Computed values

At the r²SCAN+rVV10 level, AISe (Pna2₁) shows an elastic constant (C11) of 67.8 GPa, an elastic constant (C12) of 46.5 GPa, an elastic constant (C13) of 40.8 GPa, an elastic constant (C22) of 68.5 GPa, an elastic constant (C23) of 42.0 GPa and an elastic constant (C33) of 83.1 GPa. At the DFT-r2SCAN level, Sm3Mn4Sn4 (Immm) shows an energy of formation of -0.54 eV/atom. At the DFT-PBEsol level, ordered Ga₀.₅Al₀.₅N (R3m) (+2% biaxial strain parallel to (101̄0)) shows a static permittivity of 9.8. According to WC, Rb₂AuH (R3̄m) has a volume of 32.1 Å³/atom. At the r²SCAN+DMFT at 600 K with a fixed double counting level, Ca₃Co₁₃C₂ (P6/mmm) (double counting: fixed, bands: r2scan, kelvin: 600) shows a magnetic ions' share of the states at the poorer edge of the gap by DMFT, taken as 0 if there is no gap or a wide band sets it of 0.00 % and a mean lasting moment of the Co atoms by DMFT of 0.53 μB. According to DFT-HSE06, Ge migration by the interstitial mechanism in InP (F-43m) (zinc-blende, charge +2) has a migration barrier (in all three dimensions) of 1.37 eV. At the DFT-r2SCAN level, KPdZrF₇ (Pnna) shows an energy above hull of 20 meV/atom, a cohesive energy of 4.77 eV/atom and a density of 4.25 g/cm³. According to DFT-r2SCAN, Ti₅CoNi₄ (P4/mmm) has an electrons per atom (filled shells, Ti 3d) of 2.9, a band centre from the Fermi level (filled shells, Ti 3d) of -2.27 eV, an electrons per atom (filled shells, Co 3d) of 7.8, a band centre from the Fermi level (filled shells, Co 3d) of -2.67 eV, an electrons per atom (filled shells, Ni 3d) of 8.8 and a band centre from the Fermi level (filled shells, Ni 3d) of -2.49 eV.